DFT results

r2SCAN+rVV10 with HSE06 band edges run on Pt3Ge(101)/BaGeO3(001) contact (remark: this method failed a lab check: a barrier's change between two metals on one substrate) finished: electron barrier = 2.00 eV, hole barrier = 3.51 eV
HSE06+BSE run on thortveitite (Sc2Si2O7) (C2/m), under an applied pressure of 5 GPa finished: binding energy of the lowest direct exciton = 1.139 eV, energy of the lowest bright exciton = 6.004 eV, refractive index at 589 nm with excitons = 1.877; vs experiment: Sc2Si2O7 (C2/m) at ambient pressure: refractive index 1.803 (at 589 nm, greatest principal value)
r2SCAN run on tetragonal Eu2Sc2Ge2O (I4/mmm) finished: reflectance (450 nm) = 39 %, reflectance (550 nm) = 38 %, reflectance (633 nm) = 44 %, reflectance (650 nm) = 44 %
PBEsol run on rhombohedral Mg3Zn4Se7 (R3m) finished: lowest optical phonon at the zone centre (negative if imaginary) = 25.99 cm⁻¹
PET-OMAD-S (machine-learned potential) run on orthorhombic Zr3WSi2 (Fmm2) (remark: without LO-TO splitting) finished: top optical phonon = 374 cm-1
r2SCAN+rVV10 run on Al0.68Ti0.19Ba0.13O1.53 glass (remark: a learned potential made the glass; this method failed its lab check; its conductivities tend to be low) finished: Allen-Feldman thermal conductivity (100 K) = 0.437 W/(m K), Allen-Feldman thermal conductivity (150 K) = 0.659 W/(m K), Allen-Feldman thermal conductivity (200 K) = 0.825 W/(m K), Allen-Feldman thermal conductivity (250 K) = 0.948 W/(m K), Allen-Feldman thermal conductivity (400 K) = 1.16 W/(m K), Allen-Feldman thermal conductivity (500 K) = 1.22 W/(m K)
r2SCAN run on Li3Cr2US6 (C2/m) finished: magnetisation = 0.49 T, spin polarisation at Fermi level = 100 %
HSE06+D3 run on cubic Kr (Fm-3m), under an applied pressure of 4 GPa finished: calculated smallest direct gap = 9.022 eV, median energy of the optical transitions = 14.25 eV; vs experiment: Kr (solid, Fm-3m) at ambient pressure: band gap 11.6 eV (single crystal)
PBEsol run on tetragonal Cu3AlS4 (I-42m), uniaxial [001] strain of +2.25% (remark: without LO-TO splitting) finished: top optical phonon = 424 cm-1
r2SCAN run on orthorhombic CoZn (Pmma) finished: volume = 12.0 Å³/atom
r2SCAN run on trigonal Co2Pt3 (P-3m1) finished: largest atomic moment = 2.15 μB, magnetisation = 0.00 T, size of the spin polarisation at Fermi level = 0.00 %, lead of parallel spins over the best other order = -9 meV per magnetic atom
r2SCAN+rVV10 run on orthorhombic CsAu2As (Cmcm) finished: energy above hull = 56 meV/atom, cohesive energy = 3.24 eV/atom, density = 7.81 g/cm³, formation energy with spin-orbit coupling = -0.358 eV/atom